Computed values

When Pb2SSe [R3m] is calculated with PBE, the unit-cell volume (hexagonal axes, 12 atoms) is 463.2 Å³. When Ta2WMo [P4/mmm] is calculated with optB88-vdW, the conventional cell volume is 67.65 Å³, the number of atoms in the cell is 4 and the volume per atom is 16.91 Å³. We ran PBE on SnMn3 [I4/mmm] and found that its volume of the conventional unit cell is 114.8 Å³ and its number of formula units Z is 2. We ran r2SCAN on Al2Nb5TiZr4 [Pm] and found that its unit cell volume (Z = 1) is 233.8 Å³. We ran optB86b-vdW on AgLi [I41/amd] and found that its unit cell volume (8 atoms) is 127.3 Å³ and its volume per atom is 15.91 Å³. When Mo3V [Immm] is calculated with HSE06, the unit cell volume is 118.2 Å³, the number of atoms in the cell is 8 and the volume per atom is 14.77 Å³. When Mg3H2Cl4 [I4/mmm] is calculated with PET-OMat-S (machine-learned potential), the unit-cell volume is 402.5 Å³, the number of formula units Z is 2 and the volume per atom is 22.36 Å³. When GaGeS3 [P-31m] is calculated with rev-vdW-DF2, the unit cell volume (10 atoms) is 208.1 Å³. When Ir2TaYSb2 [Pmn21] is calculated with r2SCAN, the conventional cell volume (12 atoms) is 257.9 Å³. When Pb3Mg2Se3S2 [Imm2] is calculated with HSE06, the unit cell volume (Z = 2) is 498.4 Å³. When NaB4C2N3 [C2/c] is calculated with r2SCAN, the unit cell volume (80 atoms) is 924.8 Å³. We ran r2SCAN on ScLu2S4 [Cm] and found that its cell volume V (14 atoms) is 304.2 Å³. When ordered RuGe0.25Si0.75 [P21] is calculated with PBE, the unit cell volume is 217.9 Å³ and the number of atoms in the cell is 16. We ran vdW-DF-cx on FePb4Sb6S14 [P21/c] (remark: it relaxed far from the starting structure) and found that its cell volume is 1137 Å³ and its number of formula units Z is 2. We ran LAK on α-lithium metaborate and found that its unit cell volume is 148.3 Å³, its number of atoms in the cell is 16 and its volume per atom is 9.270 Å³. When CoYSi2 [P21/m] is calculated with r2SCAN, the cell volume is 129.0 Å³ and the number of atoms in the cell is 8. We ran PBEsol on In2Ga2AsSb3 [Pm] and found that its conventional cell volume is 240.1 Å³ and its number of formula units Z is 1. When AgZrHf [I4mm] is calculated with PBEsol, the volume of the unit cell (Z = 2) is 121.5 Å³. We ran PET-OMAD-S (machine-learned potential) on TaSe2 (tantalum(IV) selenide) [P63/mmc] and found that its cell volume V is 146.6 Å³ and its number of formula units Z is 2. When CuFeRbAs2 [I-4m2] is calculated with r2SCAN, the unit cell volume is 226.8 Å³, the number of formula units Z is 2 and the volume per atom is 22.68 Å³. We ran MS2 on ordered Ba0.25Ca0.75Te [Pm-3m] and found that its unit cell volume is 286.1 Å³ and its number of atoms in the cell is 8. When Al2CuPN4 [I-42m] is calculated with r²SCANh, the conventional cell volume (Z = 2) is 158.4 Å³ and the volume per atom is 9.900 Å³. When HgZn5Te6 [P3m1] is calculated with PBE, the unit-cell volume (Z = 1) is 368.6 Å³ and the volume per atom is 30.71 Å³. When Sr2CN2F2 [P-3m1] is calculated with HSE06, the unit cell volume is 118.9 Å³ and the number of formula units Z is 1.